First-principles data

## Ca₂CrN₃ in P-1
r2SCAN results
low-frequency dielectric constant: 15.7